At the RPBE level, Hf5TaN6 in C2/m (compare: mixture) shows a volume calculated with the RPBE functional of 11.78 Å³/atom and a RPBE enthalpy of formation ΔH_f at 0 K of -1.335 eV atom⁻¹.